- Mo31O45(SeO3) in R3: r²SCAN+U cell volume V (hexagonal axes, Z = 3) 2902 Å³
- In2Al2P3As in R3m: DFT-PBEsol unit cell volume (hexagonal axes) 562.2 Å³, number of formula units Z 3, volume per atom 23.42 Å³
- GaSb2Se in No. 160: vdW-DF-cx unit cell volume (hexagonal axes, Z = 3) 321.5 Å³
- Ba3SrTa2O9 in No. 164: DFT (r2SCAN) conventional cell volume 234.0 Å³, number of atoms in the cell 15, volume per atom 15.60 Å³
- cadmium sulfide in No. 194: DFT-PBEsol unit cell volume 80.48 Å³, number of formula units Z 2
- vanadyl molybdate in No. 85: DFT-PBE unit-cell volume (Z = 2) 213.2 Å³, volume per atom 15.23 Å³
- Fe2Co5Ge in No. 55: DFT (r2SCAN) conventional cell volume 182.1 Å³, number of formula units Z 2
- Hg3Zn2Te5 in No. 119: Stillinger-Weber (force field) unit cell volume 629.0 Å³, number of atoms in the cell 20